DFT results

Cl on O's site in C14H11LiO4 (P-1) (site 2i at 0.34 0.28 0.1, in equilibrium with the phases into which the crystal would decompose) was studied in r²SCAN+rVV10 with HSE06 band edges, where its defect formation energy ΔHD,q (q = 0, EF = EV) equals 2.68 eV and its defect formation energy ΔHD,q (q = -1, EF = EV) equals 7.01 eV.
Within r²SCAN+rVV10 with HSE06 band edges, interstitial S in HgCd3S4 (P-43m) (in the growth that favours it most) is found to have a defect formation energy ΔHD,q (q = +4, EF = EV) of 1.36 eV, a defect formation energy ΔHD,q (q = +3, EF = EV) of 0.85 eV, a defect formation energy ΔHD,q (q = +2, EF = EV) of 0.67 eV, a defect formation energy ΔHD,q (q = +1, EF = EV) of 0.91 eV and a defect formation energy ΔHD,q (q = 0, EF = EV) of 1.51 eV.
Within r²SCAN with HSE06 band edges, Ta in an interstitial position in monoclinic HfO2 (P21/c) (defect formation energy minimized over growth conditions) is found to have a defect formation energy ΔHD,q (q = -1, EF = EV) of 11.51 eV.
An In antisite on the Ca site in Ca3In2Si3O12 garnet (defect formation energy minimized over growth conditions) was studied in r²SCAN with HSE06 band edges, where its defect formation energy ΔHD,q (q = +1, EF = EV) equals -2.81 eV, its defect formation energy ΔHD,q (q = 0, EF = EV) equals 1.58 eV and its defect formation energy ΔHD,q (q = -1, EF = EV) equals 5.96 eV.
K on the Ba site in BaSi(PO4)2 (C2/m) (defect formation energy minimized over growth conditions) was studied in r²SCAN with HSE06 band edges (remark: further charges may be stable), where its defect formation energy ΔHD,q (q = 0, EF = EV) equals 1.31 eV and its defect formation energy ΔHD,q (q = -1, EF = EV) equals 2.52 eV.
Within r²SCAN with HSE06 band edges, Co on the Cu site in AgCuS (Pnma) (defect formation energy minimized over growth conditions) is found to have a defect formation energy ΔHD,q (q = +1, EF = EV) of 0.76 eV, a defect formation energy ΔHD,q (q = 0, EF = EV) of 1.18 eV, a defect formation energy ΔHD,q (q = -1, EF = EV) of 2.54 eV and a defect formation energy ΔHD,q (q = -2, EF = EV) of 4.49 eV.
Within r²SCAN+rVV10 with HSE06 band edges, Te on Ga's site in AgGaTe2 (I-42d) (in the growth that favours it most) is found to have a defect formation energy ΔHD,q (q = +2, EF = EV) of 1.72 eV, a defect formation energy ΔHD,q (q = +1, EF = EV) of 1.14 eV, a defect formation energy ΔHD,q (q = 0, EF = EV) of 1.57 eV, a defect formation energy ΔHD,q (q = -1, EF = EV) of 2.23 eV, a defect formation energy ΔHD,q (q = -2, EF = EV) of 3.59 eV and a defect formation energy ΔHD,q (q = -3, EF = EV) of 5.09 eV.
Within r²SCAN with HSE06 band edges, C on the N site in GaAl7N8 (Cm) (Wyckoff site 2a, (x, y, z) = (0.81, 0, 1), atomic chemical potentials minimizing the defect formation energy) is found to have a defect formation energy ΔHD,q (q = +3, EF = EV) of 2.79 eV, a defect formation energy ΔHD,q (q = 0, EF = EV) of 3.50 eV and a defect formation energy ΔHD,q (q = -1, EF = EV) of 5.29 eV.
Cl on O's site in HfMo2O8 (P-31c) (site 12i at 0.05 0.36 0.8, in the growth that favours it most) was studied in r²SCAN+rVV10 with HSE06 band edges (remark: further charges may be stable), where its defect formation energy ΔHD,q (q = +1, EF = EV) equals -2.13 eV and its defect formation energy ΔHD,q (q = 0, EF = EV) equals 1.44 eV.
Within r²SCAN+rVV10 with HSE06 band edges, I on the Te site in BaY2Te4 (Pnma) (4c site (0.37, 0.25, 0.53), most favorable growth conditions for this defect) is found to have a defect formation energy ΔHD,q (q = +1, EF = EV) of -0.94 eV and a defect formation energy ΔHD,q (q = 0, EF = EV) of 0.44 eV.
S on the As site in InAs (defect formation energy minimized over growth conditions) was studied in r²SCAN+rVV10 with HSE06 band edges (remark: further charges may be stable), where its defect formation energy ΔHD,q (q = +1, EF = EV) equals -0.34 eV and its defect formation energy ΔHD,q (q = 0, EF = EV) equals 0.08 eV.
Within r²SCAN+rVV10 with HSE06 band edges, Li on the Be site in Cd3BeTe4 (I-42m) (defect formation energy minimized over growth conditions) is found to have a defect formation energy ΔHD,q (q = 0, EF = EV) of 0.94 eV and a defect formation energy ΔHD,q (q = -1, EF = EV) of 1.06 eV.
A Se monovacancy in Ag2GaBSe4 (I-4) (defect formation energy minimized over growth conditions) was studied in r²SCAN with HSE06 band edges, where its defect formation energy ΔHD,q (q = +2, EF = EV) equals 1.00 eV, its defect formation energy ΔHD,q (q = +1, EF = EV) equals 2.17 eV, its defect formation energy ΔHD,q (q = 0, EF = EV) equals 1.87 eV, its defect formation energy ΔHD,q (q = -1, EF = EV) equals 3.50 eV and its defect formation energy ΔHD,q (q = -2, EF = EV) equals 5.32 eV.
An Ag antisite on the Zn site in AgZn2AlSe4 (I-42m) (defect formation energy minimized over growth conditions) was studied in r²SCAN with HSE06 band edges, where its defect formation energy ΔHD,q (q = -1, EF = EV) equals 1.24 eV.
Sn on Bi's site in Ba2Bi2O5 (P21/c) (in the growth that favours it most) was studied in r²SCAN with HSE06 band edges, where its defect formation energy ΔHD,q (q = +1, EF = EV) equals -0.39 eV, its defect formation energy ΔHD,q (q = 0, EF = EV) equals 1.83 eV and its defect formation energy ΔHD,q (q = -1, EF = EV) equals 3.30 eV.
Within r²SCAN+rVV10 with HSE06 band edges, a P monovacancy in PdPS (Pbcn) (defect formation energy minimized over growth conditions) is found to have a defect formation energy ΔHD,q (q = 0, EF = EV) of 1.91 eV.
Within r²SCAN with HSE06 band edges, Zr on the Sc site in CaSc2O4 (Fd-3m) (defect formation energy minimized over growth conditions) (remark: further charges may be stable) is found to have a defect formation energy ΔHD,q (q = +1, EF = EV) of -4.23 eV.
Within r²SCAN+rVV10 with HSE06 band edges, Sn on O's site in antiperovskite Sr3SnO (Pm-3m) (in the growth that favours it most) (remark: further charges may be stable) is found to have a defect formation energy ΔHD,q (q = +2, EF = EV) of 4.76 eV, a defect formation energy ΔHD,q (q = -1, EF = EV) of 4.46 eV and a defect formation energy ΔHD,q (q = -2, EF = EV) of 4.82 eV.
A Cd monovacancy in CsRb2CdH5 (I4/mcm) (atomic chemical potentials pinned by the products of host decomposition) was studied in r²SCAN with HSE06 band edges, where its defect formation energy ΔHD,q (q = +2, EF = EV) equals -1.84 eV, its defect formation energy ΔHD,q (q = +1, EF = EV) equals -0.10 eV, its defect formation energy ΔHD,q (q = 0, EF = EV) equals 1.38 eV and its defect formation energy ΔHD,q (q = -2, EF = EV) equals 7.31 eV.
Within r²SCAN with HSE06 band edges, an Ag antisite on the Zn site in AgZnGaS3 (Cm) (defect formation energy minimized over growth conditions) is found to have a defect formation energy ΔHD,q (q = +1, EF = EV) of 1.37 eV, a defect formation energy ΔHD,q (q = 0, EF = EV) of 0.49 eV and a defect formation energy ΔHD,q (q = -1, EF = EV) of 1.02 eV.
Within r²SCAN with HSE06 band edges, a S monovacancy in Na3AsS3 (P213) (defect formation energy minimized over growth conditions) is found to have a defect formation energy ΔHD,q (q = +2, EF = EV) of -0.83 eV, a defect formation energy ΔHD,q (q = +1, EF = EV) of -0.38 eV and a defect formation energy ΔHD,q (q = 0, EF = EV) of 1.39 eV.
Within r²SCAN with HSE06 band edges, Ho on Na's site in K3NaTh2O6 (C2/c) (in the growth that favours it most) (remark: further charges may be stable) is found to have a defect formation energy ΔHD,q (q = +2, EF = EV) of -5.30 eV and a defect formation energy ΔHD,q (q = +1, EF = EV) of -0.95 eV.
Mg on the La site in La4Zr3O12 (P1) (Wyckoff site 1a, (x, y, z) = (0.56, 0.09, 0.26), atomic chemical potentials minimizing the defect formation energy) was studied in r²SCAN with HSE06 band edges (remark: further charges may be stable), where its defect formation energy ΔHD,q (q = +1, EF = EV) equals 1.54 eV, its defect formation energy ΔHD,q (q = 0, EF = EV) equals 2.52 eV and its defect formation energy ΔHD,q (q = -1, EF = EV) equals 3.51 eV.
Within r²SCAN with HSE06 band edges, O on Se's site in BiIrSe (P213) (in the growth that favours it most) is found to have a defect formation energy ΔHD,q (q = +2, EF = EV) of 2.84 eV, a defect formation energy ΔHD,q (q = +1, EF = EV) of 2.53 eV and a defect formation energy ΔHD,q (q = 0, EF = EV) of 2.23 eV.